We ran r2SCAN+U on TiGaSc₂O₅ (Cm, no. 8) and found that its unit-cell volume is 1912 Å³, its number of formula units Z is 16 and its volume per atom is 13.28 Å³.
When SbP₃S₂Se₄ (Cm, no. 8) is calculated with rVV10, the unit-cell volume (20 atoms) is 482.8 Å³.
When MgCaSrPSb (Cmc2₁, no. 36) is calculated with PBEsol, the unit-cell volume (Z = 4) is 555.2 Å³.
When InRhSc₄ (P4/mmm, no. 123) is calculated with MACE-MPA-0 (machine-learned potential), the unit-cell volume (Z = 1) is 130.3 Å³.
We ran MACE-MPA-0 (machine-learned potential) on Sn2ZrTiO6 (Pmm2) (remark: doubtful: it relaxed to a cell whose proportions differ from the given one's by over 8%) and found that its unit-cell volume is 150.2 Å³, its number of atoms in the cell is 10 and its volume per atom is 15.02 Å³.
When In₃La (Pm3̄m, no. 221) is calculated with PET-OMAD-S (machine-learned potential), the unit-cell volume is 103.9 Å³, the number of formula units Z is 1 and the volume per atom is 25.97 Å³.
We ran r2SCAN+rVV10 on MoSnSe₄ (C2/m, no. 12) and found that its unit-cell volume (12 atoms) is 285.7 Å³.
When CoAl2Se4 (P-42m) is calculated with r2SCAN+rVV10, the unit-cell volume (7 atoms) is 171.6 Å³.
When InGa₃AsBi₃ (Amm2, no. 38) is calculated with r2SCAN, the unit-cell volume is 497.2 Å³ and the number of atoms in the cell is 16.
We ran r2SCAN on Ti3NbC2N2 (Pmm2) and found that its unit-cell volume is 84.17 Å³ and its number of atoms in the cell is 8.
We ran r2SCAN+rVV10 on In₁₇AuSe₂₇ (P1, no. 1) and found that its unit-cell volume is 1184 Å³ and its number of atoms in the cell is 45.
We ran r2SCAN on PtTi (Cmcm, no. 63) and found that its unit-cell volume (Z = 4) is 128.6 Å³.
We ran MACE-MPA-0 (machine-learned potential) on rhombohedral Ni₃Se₂ and found that its unit-cell volume (hexagonal axes) is 228.1 Å³ and its number of formula units Z is 3.
We ran PBEsol on Ru2RhNi2Ti5 (R-3m) and found that its unit-cell volume (hexagonal axes) is 414.1 Å³ and its number of formula units Z is 3.
We ran PBEsol on Na₂K₂SSe (P4mm, no. 99) and found that its unit-cell volume is 161.1 Å³ and its number of formula units Z is 1.
When GaBN₂ (P4̄m2, no. 115) is calculated with SCAN+rVV10, the unit-cell volume (4 atoms) is 33.37 Å³.